Simulation summary

With r²SCAN, we obtain for lutetium orthoaluminate perovskite a unit cell volume (20 atoms) of 198.4 Å³.

Calculations on Bi2RuFeO6 (Pmm2, #25) with GGA-PBEsol (remark: doubtful) yield a unit-cell volume of 130.5 Å³, a number of formula units Z of 1 and a volume per atom of 13.05 Å³.

With EAM (force field), we obtain for CoAg2Ni6Cu6 (Fmm2) a cell volume V of 739.0 Å³ and a number of formula units Z of 4.

Calculations on YPaO4 (P4/mmm, #123) with r²SCAN yield a unit cell volume (Z = 1) of 77.10 Å³.

With LDA, we obtain for Sb4Te2Se (R-3m) a unit-cell volume (hexagonal axes, Z = 3) of 610.1 Å³.

With r²SCAN, we obtain for Hg3SeS2 (Imm2) a unit cell volume of 325.9 Å³ and a number of formula units Z of 2.

Calculations on SrCa2MgSn2 (Pmn21) with GGA-PBE yield a unit cell volume of 402.7 Å³ and a number of formula units Z of 2.

With r²SCAN+rVV10, we obtain for CoHf2Se6 (C2/m, #12) a unit cell volume (126 atoms) of 2778 Å³.

Calculations on nickel tantalate (P42/mnm, #136) with r²SCAN yield a volume of the conventional unit cell (Z = 2) of 203.0 Å³.

Calculations on GeBiSbTe4 (R3m, #160) with rev-vdW-DF2 yield a unit cell volume (hexagonal axes, Z = 3) of 670.0 Å³.

Calculations on CdHg3S4 (P-43m, #215) with Stillinger-Weber (force field) yield a conventional cell volume (8 atoms) of 200.5 Å³ and a volume per atom of 25.06 Å³.

With SCAN+rVV10, we obtain for HfPtSi (P63mc, #186) a volume of the conventional unit cell (Z = 2) of 97.97 Å³ and a volume per atom of 16.33 Å³.

With LAK, we obtain for KCuBi2O2Se2 (P-4m2, #115) a unit-cell volume of 170.5 Å³, a number of formula units Z of 1 and a volume per atom of 21.32 Å³.

Calculations on 2H-elemental silver with SCC-DFTB (tight binding) yield a cell volume (2 atoms) of 38.54 Å³ and a volume per atom of 19.27 Å³.

Calculations on IrAsSe (P213, #198) with r²SCAN yield a conventional cell volume of 213.0 Å³ and a number of formula units Z of 4.

Calculations on ZrBe8Sn7As12P4 (P1, #1) with r²SCANh yield a unit-cell volume (Z = 1) of 689.9 Å³ and a volume per atom of 21.56 Å³.